PBEsol+DMFT gives half-Heusler TiPtGe [F-43m] a maximum long-time d-shell magnetic moment in the paramagnetic phase of 0.000 μB and a largest unscreened (instantaneous) d-shell local moment of 1.572 μB.
PBEsol+DMFT predicts that MnFeZrGe2 [I-4m2] (biaxially strained by +1% in the (110) plane) has a maximum long-time d-shell magnetic moment in the paramagnetic phase of 2.632 μB and a largest unscreened (instantaneous) d-shell local moment of 2.995 μB.
PBEsol+DMFT gives Fe2Au6Ni [C2/m] a maximum long-time d-shell magnetic moment in the paramagnetic phase of 2.737 μB and a largest unscreened (instantaneous) d-shell local moment of 2.853 μB.
PBEsol+DMFT gives the Mn_{Ru} defect (site 1 of 2) in RuCu3O6 [R-3] (1 in every 4 substituted) a maximum long-time d-shell magnetic moment in the paramagnetic phase of 2.841 μB and a largest unscreened (instantaneous) d-shell local moment of 3.082 μB.
PBEsol+DMFT gives Fe2Pt2Al [C2/m] a maximum long-time d-shell magnetic moment in the paramagnetic phase of 2.224 μB and a largest unscreened (instantaneous) d-shell local moment of 2.584 μB.
PBEsol+DMFT gives NbWB2 [Amm2] a maximum long-time d-shell magnetic moment in the paramagnetic phase of 0.051 μB, a largest unscreened (instantaneous) d-shell local moment of 1.677 μB and a mass enhancement factor of 1.032.
PBEsol+DMFT predicts that OsRhPtNi [Pmmm] (cell parameters taken from FeRhPtNi) has a maximum long-time d-shell magnetic moment in the paramagnetic phase of 0.133 μB, a largest unscreened (instantaneous) d-shell local moment of 1.260 μB and a mass enhancement factor of 1.165.
PBEsol+DMFT gives MnNi5 [Cmmm] a maximum long-time d-shell magnetic moment in the paramagnetic phase of 3.369 μB and a largest unscreened (instantaneous) d-shell local moment of 3.566 μB.
PBEsol+DMFT gives the (11-20) surface of PtPdNi2 [R-3m] (6.7 Å film) a maximum long-time d-shell magnetic moment in the paramagnetic phase of 0.829 μB and a largest unscreened (instantaneous) d-shell local moment of 1.054 μB.
PBEsol+DMFT gives TiSb4 [Cmmm] a maximum long-time d-shell magnetic moment in the paramagnetic phase of 0.319 μB, a largest unscreened (instantaneous) d-shell local moment of 1.694 μB and a mass enhancement factor of 1.232.
PBEsol+DMFT gives Pd6CoAl2 [Fmmm] ((001) plane strained biaxially by +2%, remaining dimensions unchanged) a maximum long-time d-shell magnetic moment in the paramagnetic phase of 1.875 μB and a largest unscreened (instantaneous) d-shell local moment of 1.973 μB.
PBEsol+DMFT gives Nb3VAs4Te4 [C2] (at 4 GPa) a maximum long-time d-shell magnetic moment in the paramagnetic phase of 1.627 μB and a largest unscreened (instantaneous) d-shell local moment of 2.356 μB.
PBEsol+DMFT gives KMnF2Cl2 [C2/m] (remark: not the ground state) a maximum long-time d-shell magnetic moment in the paramagnetic phase of 3.951 μB and a largest unscreened (instantaneous) d-shell local moment of 4.016 μB.
PBEsol+DMFT gives Co2NiGe [P4/mmm] a maximum long-time d-shell magnetic moment in the paramagnetic phase of 0.776 μB, a largest unscreened (instantaneous) d-shell local moment of 1.567 μB and a mass enhancement factor of 2.193.
PBEsol+DMFT gives the K_{Cs} defect in Cs2Co3S4 [C2/m] (1 in every 8 substituted) a maximum long-time d-shell magnetic moment in the paramagnetic phase of 2.808 μB and a largest unscreened (instantaneous) d-shell local moment of 2.846 μB.
PBEsol+DMFT gives NaMnAs2 [I4/mmm] (under 1.5 GPa) a maximum long-time d-shell magnetic moment in the paramagnetic phase of 2.549 μB and a largest unscreened (instantaneous) d-shell local moment of 3.037 μB.
PBEsol+DMFT predicts that PdPtGe [P63mc] has a maximum long-time d-shell magnetic moment in the paramagnetic phase of 0.015 μB, a largest unscreened (instantaneous) d-shell local moment of 0.741 μB and a mass enhancement factor of 1.015.
PBEsol+DMFT gives Mg3Ir2RhGa3 [P-62m] a maximum long-time d-shell magnetic moment in the paramagnetic phase of 0.045 μB, a largest unscreened (instantaneous) d-shell local moment of 1.104 μB and a mass enhancement factor of 1.015.
PBEsol+DMFT predicts that MnFe2Si [P4/mmm] has a maximum long-time d-shell magnetic moment in the paramagnetic phase of 2.080 μB and a largest unscreened (instantaneous) d-shell local moment of 2.680 μB.
PBEsol+DMFT predicts that the Mg_{Cr} defect in KCrS2 [R3m] (1 in every 7 substituted) has a maximum long-time d-shell magnetic moment in the paramagnetic phase of 3.049 μB and a largest unscreened (instantaneous) d-shell local moment of 3.277 μB.
PBEsol+DMFT gives PdO2F5 [P1] (+2.4% uniaxial strain along [001], other dimensions held) a maximum long-time d-shell magnetic moment in the paramagnetic phase of 0.030 μB, a largest unscreened (instantaneous) d-shell local moment of 1.021 μB and a mass enhancement factor of 1.003.
PBEsol+DMFT gives Fe2In [P-3m1] (cell parameters taken from Fe2Al) a maximum long-time d-shell magnetic moment in the paramagnetic phase of 1.696 μB and a largest unscreened (instantaneous) d-shell local moment of 2.244 μB.
PBEsol+DMFT predicts that C6H8Cl6Cu2N4 [P-1] (remark: not the ground state) has a maximum long-time d-shell magnetic moment in the paramagnetic phase of 0.052 μB, a largest unscreened (instantaneous) d-shell local moment of 0.334 μB and a mass enhancement factor of 1.010.
PBEsol+DMFT gives L12 TiPd3 a maximum long-time d-shell magnetic moment in the paramagnetic phase of 0.191 μB, a largest unscreened (instantaneous) d-shell local moment of 1.603 μB and a mass enhancement factor of 1.216.
PBEsol+DMFT predicts that the Sn_{Ge} defect in CuAl2-type FeGe2 (1 in every 16 substituted) has a maximum long-time d-shell magnetic moment in the paramagnetic phase of 1.010 μB and a largest unscreened (instantaneous) d-shell local moment of 1.941 μB.
PBEsol+DMFT gives the Nb_{Pt} defect in L12 Fe3Pt (1 in every 8 substituted) a maximum long-time d-shell magnetic moment in the paramagnetic phase of 1.809 μB and a largest unscreened (instantaneous) d-shell local moment of 2.414 μB.
PBEsol+DMFT gives paramontroseite VO2 (biaxially strained by -2.4% in the (010) plane) a maximum long-time d-shell magnetic moment in the paramagnetic phase of 0.687 μB, a largest unscreened (instantaneous) d-shell local moment of 1.585 μB and a mass enhancement factor of 2.062.
PBEsol+DMFT gives MgYLuNi9 [R3m] a maximum long-time d-shell magnetic moment in the paramagnetic phase of 0.162 μB, a largest unscreened (instantaneous) d-shell local moment of 1.014 μB and a mass enhancement factor of 1.672.
PBEsol+DMFT gives Co5Al [P4/mmm] (cell parameters taken from Pt5Al) a maximum long-time d-shell magnetic moment in the paramagnetic phase of 1.750 μB and a largest unscreened (instantaneous) d-shell local moment of 1.933 μB.
PBEsol+DMFT gives Sc4PdPt2Ga [R-3m] (-1.5% uniaxial deformation along [0001]) a maximum long-time d-shell magnetic moment in the paramagnetic phase of 0.015 μB, a largest unscreened (instantaneous) d-shell local moment of 0.740 μB and a mass enhancement factor of 1.002.
PBEsol+DMFT predicts that Ir4Mn [C2/m] (at 2 GPa) has a maximum long-time d-shell magnetic moment in the paramagnetic phase of 2.359 μB and a largest unscreened (instantaneous) d-shell local moment of 2.929 μB.
PBEsol+DMFT gives MnFe6Ge [P-6m2] a maximum long-time d-shell magnetic moment in the paramagnetic phase of 3.249 μB and a largest unscreened (instantaneous) d-shell local moment of 3.504 μB.